film of NaBr (110) [Fm3̄m] on Sc₂O₃ (110) [Ia3̄]
functional: r2SCAN+rVV10 with HSE06 band edges
valence offset (film less substrate): 0.421 eV
conduction offset (film less substrate): 0.0725 eV

Rb2In2As2O [C2/m]
functional: DFT (r2SCAN)
energy of formation: -0.93 eV/atom

tetragonal Zr₃Pt₄Sb₄ [I4̄2m, No. 121], neutral vacancy on the Zr sublattice (site 1 of 2), 33-atom cell, μ_i = μ_i(pure element)
functional: hybrid DFT (HSE06)
remark: doubtful: it includes the strain energy of another functional's geometry
defect formation energy: 5.54 eV

monoclinic Cr₂IrSe₅ [P2₁/m, No. 11]
functional: r2SCAN+rVV10
density: 7.25 g/cm³
energy above competing phases: 14 meV/atom
cohesive energy: 4.24 eV/atom

arsenopyrite (FeAsS)
functional: r2SCAN+rVV10
calculated band gap: 0.84 eV
experimental value: band gap 0.78 eV

tetragonal LaMnSiN [P4/nmm, No. 129], uniaxially strained by -2.4% along [001]
functional: DFT (r2SCAN)
remark: doubtful
orbital moment of the most magnetic element: 0.015 μB
energy relative to the unstrained cell: 6.044 meV/atom
uniaxial stress, positive in tension: -5.016 GPa

Xe (110) [Fm3̄m] on a CuInS₂ (110) [I4̄2d] substrate
functional: r2SCAN+rVV10
work of separation: 0.139 J/m²
shortest distance across: 3.37 Å
interface dipole: -0.503 eV

ScRhTe [F-43m], holes
functional: HSE06 + SOC
highest power factor over relaxation time (with a coefficient of at least 100 microvolt per K, 600 K): 16 ×10¹⁰ W/(m K² s)
highest power factor over relaxation time (with a coefficient of at least 100 microvolt per K, 900 K): 37 ×10¹⁰ W/(m K² s)

tetragonal TiNiCo₂ [P4/mmm, No. 123]
functional: DFT (PBEsol)
volume: 11.1 Å³/atom

monoclinic Y₂NiF₈ [C2/m, No. 12]
functional: r2SCAN+U
shear modulus: 41 GPa
Young's modulus: 107 GPa

tetragonal Be₂SnGeAs₄ [I4̄, No. 82]
functional: r2SCAN shifted to the HSE06 gap
refractive index at 589 nm (across c): 3.99
refractive index at 589 nm (along c): 3.80

hexagonal TiCoB [P6̄2m, No. 189]
functional: DFT (r2SCAN)
plasma frequency: 3.65 eV
rms Fermi velocity: 4.38 ×10⁵ m/s
resistivity times mean free path: 16.7 ×10⁻¹⁶ Ω m²
lowest plasma frequency: 1.08 eV
highest plasma frequency: 6.13 eV
resistivity times mean free path along best axis: 6.05 ×10⁻¹⁶ Ω m²

cubic LiTiPdGa [F4̄3m, No. 216]
functional: DFT (r2SCAN)
gap slope with pressure: 16.2 meV/GPa
calculated gap slope with log volume: -2.07 eV
calculated least direct gap slope with log volume: -2.13 eV
hydrostatic bulk modulus: 128 GPa

amorphous In17Sn9Se74
functional: r2SCAN+rVV10
remark: a learned potential made the glass
density: 5.124 g/cm³
Young's modulus: 24.167 GPa
mean coordination: 3.030
mean bond length: 2.620 Å
formation energy: -0.283 eV/atom

rhombohedral Ta₃V₃Pt₂ [R32, No. 155]
functional: DFT (r2SCAN)
net moment: 0.09 μB/atom

tetragonal ZrRu₂RhB [P4/mmm, No. 123]
functional: DFT (r2SCAN)
interband ε2 (3 eV): 39
interband ε2 (5 eV): 11

tetragonal NbSiSb [P4/nmm, No. 129]
functional: DFT (PBEsol)
lowest optical phonon at the zone centre (negative if imaginary): 110.8 cm⁻¹
resistivity from phonons at 300 K (in the basal plane): 17.36 μΩ cm
resistivity from phonons at 300 K (along c): 20.25 μΩ cm
electron-phonon coupling constant λ: 0.095
electrons' mean free path at 300 K: 23.97 nm

monoclinic CoP₂ [P2₁/c, No. 14], at a temperature of 600 K
functional: DFT (r2SCAN)
frequency below which heat is carried (50%): 153 cm-1
frequency below which heat is carried (90%): 264 cm-1

tetragonal MgZnGeSiAs₄ [I4̄, No. 82], under uniaxial strain of +2.4% in the [110] direction, other dimensions fixed
functional: hybrid DFT (HSE06)
calculated smallest direct gap: 1.535 eV
energy relative to the unstrained cell: 4.667 meV/atom
uniaxial stress, positive in tension: 2.736 GPa

orthorhombic MnFe₂Ni₃ [Amm2, No. 38]
functional: MEAM (force field)
shear modulus (Hill average): 67.10 GPa
Young's modulus (Hill average): 177.9 GPa
Poisson's ratio (Hill average): 0.326
longitudinal speed of sound in a polycrystal: 5.626 km/s
transverse speed of sound in a polycrystal: 2.859 km/s
elastic Debye temperature: 421.9 K

tetragonal NaPrCu₂F₈ [I422, No. 97]
functional: hybrid DFT (HSE06)
remark: 4f levels left out
calculated least direct gap: 5.64 eV

rhombohedral BaPdSn₂ [R3̄m, No. 166]
functional: DFT-LDA
density of states within about 0.2 eV of the Fermi level: 0.371 states/eV per atom
mean Fermi velocity: 6.525 10⁵ m/s

trigonal Na₃AmBi₂ [P3̄m1, No. 164]
functional: r2SCAN+rVV10
energy of formation: -0.57 eV/atom

SrAm2(PO4)2 [R-3m]
functional: DFT (r2SCAN)
mean Bader charge (Sr): 1.69 e
mean Bader charge (Am): 1.61 e
mean Bader charge (P): 3.86 e
mean Bader charge (O): -1.58 e